Computed values

tetragonal Ni2Pd2SnSi (P4mm, no. 99) by DFT-r2SCAN → absorptive part of the interband relative permittivity at 0.5 eV 58, absorptive part of the interband relative permittivity at 0.75 eV 37, absorptive part of the interband relative permittivity at 1 eV 34, absorptive part of the interband relative permittivity at 1.25 eV 34, absorptive part of the interband relative permittivity at 1.5 eV 35, absorptive part of the interband relative permittivity at 2 eV 18
monoclinic Y6GaP2Se3 (C2/m, no. 12) by DFT-r2SCAN → absorptive part of the interband relative permittivity at 0.5 eV 23, absorptive part of the interband relative permittivity at 0.75 eV 12, absorptive part of the interband relative permittivity at 1 eV 12, absorptive part of the interband relative permittivity at 1.25 eV 12, absorptive part of the interband relative permittivity at 1.5 eV 9.1, absorptive part of the interband relative permittivity at 2 eV 5.8